- 1T-TiSe2 in P-3m1: vdW-DF-C09 volume of the unit cell 62.86 Å³, number of formula units Z 1